Computed values

According to r2SCAN+rVV10, a Pd₂₀Te₇(112̄0)/t-ZrO₂(001) junction has a closest atomic contact across the interface of 2.17 angstrom and an interface dipole of 0.00530 eV. According to r2SCAN+rVV10, a Ni₂Si(101)/Sb₂TeSe₂(0001) junction has a closest atomic contact across the interface of 2.46 angstrom and an interface dipole of 0.636 eV. According to r2SCAN+rVV10, a PdAs₂(100)/SnO(001) junction has a closest atomic contact across the interface of 2.58 angstrom and an interface dipole of 1.14 eV. At the r2SCAN+rVV10 level, a ScAl₃(110)/InGaP₂(100) [zincblende (110)] junction shows a closest atomic contact across the interface of 2.67 angstrom and an interface dipole of -1.14 eV. At the r2SCAN+rVV10 level, a hexagonal YSi₂(112̄0)/BaO₂H₂(001) junction shows a closest atomic contact across the interface of 2.30 angstrom and an interface dipole of 1.85 eV. At the r2SCAN+rVV10 level, a NbTe₄(100)/monoclinic ZrO₂(111̄) junction shows a closest atomic contact across the interface of 3.12 angstrom and an interface dipole of -0.42 eV. At the r2SCAN+rVV10 level, a LaSb(100)/MgCN₂(011̄2) junction shows a closest atomic contact across the interface of 2.73 angstrom and an interface dipole of 0.86 eV. According to r2SCAN+rVV10, an YB₁₂(110)/BeSe(110) junction has a closest atomic contact across the interface of 1.97 angstrom and an interface dipole of 0.99 eV. According to r2SCAN+rVV10, Cmcm Pd3Te2(010) on F-43m BAs(110) has a closest atomic contact across the interface of 2.14 angstrom and an interface dipole of -0.380 eV. According to r2SCAN+rVV10, a cubic CdS(100)/AlInP₂(001) [zincblende (100)] junction, lattice match 4 has a minimum atom–atom separation across the interface of 2.37 angstrom. According to r2SCAN+rVV10, P-3m1 Sc2C(0001) on P3121 GeO2(10-10) has a closest atomic contact across the interface of 2.18 angstrom. According to r2SCAN+rVV10, Im-3m V(110) on R-3m LaSb5O12(10-14) has a closest atomic contact across the interface of 1.84 angstrom. According to r2SCAN+rVV10, a NbSe₂(0001)/CsN₃(112) junction has a closest atomic contact across the interface of 3.45 angstrom and an interface dipole of 1.02 eV. At the r2SCAN+rVV10 level, I4/mmm Pt2Si(112) on P42/nmc Zn3P2(100) shows a closest atomic contact across the interface of 2.39 angstrom and an interface dipole of 0.93 eV. According to r2SCAN+rVV10, an YSi(001)/K₂Pt(110) junction has a closest atomic contact across the interface of 2.40 angstrom and an interface dipole of 1.05 eV. According to r2SCAN+rVV10, a Mo(110)/CaMg₂As₂(0001) junction, lattice match 3 has a closest atomic contact across the interface of 2.66 angstrom and an interface dipole of 2.21 eV.